Formula  Theory  Remark  Result
orthorhombic Y3Ge5(011) on top of tetragonal AlGaAs2(001) [zincblende (100)]  r2SCAN+rVV10  this method failed a lab check: work of separation  work of separation per unit area 1.43 J m⁻²
cubic SrTiO3(100) on top of tetragonal BaSrTi2O6(110) [perovskite (100)]  r2SCAN+rVV10  -  work of separation per unit area 2.92 J m⁻²; minimum distance across the interface d_min 1.93 Å; interface dipole (ID) -2.72 eV
P63/mmc Zr2InN(0001) on I-42d AgInS2(101)  r2SCAN+rVV10  this method failed a lab check: work of separation  work of separation per unit area 3.40 J m⁻²
P63/mmc VP(10-10) on F-43m BAs(110)  r2SCAN+rVV10  this method failed a lab check: work of separation  work of separation per unit area 1.55 J m⁻²
cubic LaS(100) on top of hexagonal AuSn(10-10), lattice match 3  r2SCAN+rVV10  -  work of separation per unit area 1.28 J m⁻²; minimum distance across the interface d_min 3.11 Å; contact potential difference V_CPD -2.34 eV
Ni(001) on HfGeO4(001) (scheelite structure)  r2SCAN+rVV10  this method failed a lab check: a work of adhesion's change between two substrates  interface separation energy 1.56 J m⁻²; W_ad (capped at 2γ_metal) 1.56 J m⁻²; angle of contact 118 deg
hexagonal PdTe(10-10) on top of cubic CdTe(110)  r2SCAN+rVV10  this method failed a lab check: work of separation  work of separation per unit area 0.275 J m⁻²
P4/mmm BaNb7O9(001) on Pnnm RuAs2(101)  r2SCAN+rVV10  this method failed a lab check: work of separation  work of separation per unit area 1.20 J m⁻²
tetragonal Ba2CaWO6(001) on top of cubic GaAs(100), lattice match 2  r2SCAN+rVV10  -  work of separation per unit area 1.43 J m⁻²; minimum distance across the interface d_min 1.88 Å; interface dipole (ID) -2.86 eV
P-1 Ca2V2O7(101) on P63mc CuI(11-20)  r2SCAN+rVV10  -  work of separation per unit area 0.43 J m⁻²; minimum distance across the interface d_min 1.97 Å; interface dipole (ID) -0.66 eV
tetragonal Tb2O2Te(101) on top of rhombohedral Al4C3(0001)  r2SCAN+rVV10  -  work of separation per unit area 0.91 J m⁻²; minimum distance across the interface d_min 1.94 Å; interface dipole (ID) -0.95 eV
hexagonal NbN(10-10) on top of trigonal Ta2N(11-2-1)  r2SCAN+rVV10  -  work of separation per unit area 4.17 J m⁻²; minimum distance across the interface d_min 2.01 Å; contact potential difference V_CPD 1.14 eV
cubic PrMg(100) on top of orthorhombic NiSi(001)  r2SCAN+rVV10  -  work of separation per unit area 3.22 J m⁻²; minimum distance across the interface d_min 2.84 Å; contact potential difference V_CPD -2.07 eV
cubic GaN(110) on top of orthorhombic BaZnF4(110)  r2SCAN+rVV10  -  work of separation per unit area 1.31 J m⁻²; minimum distance across the interface d_min 1.95 Å; interface dipole (ID) -0.03 eV
trigonal La2O2S(0001) on top of trigonal HfS2(0001)  r2SCAN+rVV10  -  work of separation per unit area 0.364 J m⁻²; minimum distance across the interface d_min 3.08 Å; interface dipole (ID) -0.268 eV
Pmn21 AgCd2GaS4(010) on I4/mcm AgAuF4(112)  r2SCAN+rVV10  -  work of separation per unit area 0.91 J m⁻²; minimum distance across the interface d_min 2.40 Å; interface dipole (ID) -0.40 eV
rhombohedral La4Ti3O12(01-12) on top of rhombohedral Ge4As2Te7(0001)  r2SCAN+rVV10  -  work of separation per unit area 0.398 J m⁻²; minimum distance across the interface d_min 2.98 Å; interface dipole (ID) -0.498 eV
P4/mbm Mo3B2(201) on I-42d AgAlS2(101)  r2SCAN+rVV10  this method failed a lab check: work of separation  work of separation per unit area 1.77 J m⁻²
cubic TiPtGe(100) on top of orthorhombic SrHfO3(010)  r2SCAN+rVV10  -  work of separation per unit area 1.61 J m⁻²; minimum distance across the interface d_min 2.09 Å; interface dipole (ID) 1.42 eV
hexagonal PtSn(10-10) on top of tetragonal Mn2Au(103)  r2SCAN+rVV10  -  work of separation per unit area 2.17 J m⁻²; minimum distance across the interface d_min 2.61 Å; contact potential difference V_CPD 0.07 eV
monoclinic LuNbO4(110) on top of trigonal BaMg2Bi2(10-11), lattice match 2  r2SCAN+rVV10  -  work of separation per unit area 0.908 J m⁻²; minimum distance across the interface d_min 2.03 Å; interface dipole (ID) -1.17 eV
P63/mmc ScAl3C3(0001) on P63/mmc WSe2(0001)  r2SCAN+rVV10  -  work of separation per unit area 1.01 J m⁻²; minimum distance across the interface d_min 2.90 Å
film of Sr(001) on Al-ended V2AlC(0001)  r2SCAN+rVV10  -  interface separation energy 1.37 J m⁻²; W_ad (capped at 2γ_metal) 0.84 J m⁻²; angle of contact 0 deg; film–substrate separation 2.79 Å
monoclinic Pt5Se4(001) on top of cubic TiN(100)  r2SCAN+rVV10  -  work of separation per unit area 1.33 J m⁻²; minimum distance across the interface d_min 2.52 Å; contact potential difference V_CPD 2.46 eV